{"formula": "rhombohedral Ni2O6SrTe", "sg": "No. 146", "case": "at T = 300 K", "xc": "r2SCAN+U", "cutoff frequency for 50% of the phonon heat transport in 100 nm grains [cm-1]": 72, "cutoff frequency for 90% of the phonon heat transport in 100 nm grains [cm-1]": 163}
{"formula": "monoclinic AsHgI3Zn2", "sg": "No. 6", "case": "ε_biax = +0.8% in the (010) plane", "xc": "DFT (PBEsol)", "lowest q = 0 optical phonon frequency ν_opt (minus sign if imaginary) [cm-1]": 22.99}
{"formula": "orthorhombic BaBiIn2", "sg": "No. 63", "xc": "r2SCAN+rVV10", "ΔEf [eV/atom]": -0.58}
{"formula": "Ho3GaS6", "sg": "Cmc21", "case": "at 600 K", "xc": "r2SCAN meta-GGA", "cutoff frequency for 50% of the phonon heat transport in 100 nm grains [cm-1]": 43, "cutoff frequency for 90% of the phonon heat transport in 100 nm grains [cm-1]": 109}
{"formula": "MgF2(100) [P42/mnm] covered by NiS(10-11) [R3m]", "xc": "r2SCAN+rVV10", "remark": "this method failed a lab check: work of separation", "work of separation (WoS) [J m-2]": 0.170}
{"formula": "AgPd3O6", "sg": "Cmmm", "xc": "r2SCAN meta-GGA", "remark": "metallic, and in good metals electrons carry most of the heat", "K/G": 3.63, "speed of longitudinal sound waves [km/s]": 5.94, "transverse sound velocity [km/s]": 2.67, "mean acoustic wave velocity [km/s]": 3.01, "θD [K]": 397, "κph,min [W/mK]": 1.2}
{"formula": "cubic BiCa2O6Sc", "sg": "No. 225", "xc": "RS-DDH", "calculated bandgap energy [eV]": 4.63}
{"formula": "monoclinic CNb2P2", "sg": "No. 12", "xc": "rVV10", "lowest q = 0 optical phonon frequency ν_opt (minus sign if imaginary) [cm-1]": 129.2}
{"formula": "SrLaScO4", "sg": "Cmc21", "case": "electrons", "xc": "r2SCAN+SOC", "S (600 K, doping 1e+18 cm⁻³) [μV K⁻¹]": -628, "S (600 K, doping 1e+19 cm⁻³) [μV K⁻¹]": -430, "S (600 K, doping 1e+20 cm⁻³) [μV K⁻¹]": -238, "S (600 K, doping 1e+21 cm⁻³) [μV K⁻¹]": -82}
{"formula": "monoclinic Ba5CrN5", "sg": "No. 12", "case": "at T = 600 K", "xc": "r2SCAN+rVV10", "v_median of heat carriers along the axis of smallest κ [km/s]": 1.1, "median phonon lifetime (heat-carrying modes, minimum-κ direction) [ps]": 17}
{"formula": "trigonal Ba3CaFeO9Ru", "sg": "No. 156", "xc": "HSE06 hybrid DFT", "highest Gamma-point phonon wavenumber of the calculated cell [cm-1]": 780.2, "largest single-site spin moment (m_max) [Bohr magnetons]": 2.709, "ΔE_mix vs. P-3m1 Ba3CaRu2O9 and P-3m1 Ba3CaFe2O9 [meV per atom]": -88.30}
{"formula": "tetragonal RhWZn", "sg": "No. 129", "xc": "r2SCAN meta-GGA", "nearest-neighbour Rh–Zn distance [Å]": 2.62, "nearest-neighbour W–Rh distance [Å]": 2.68}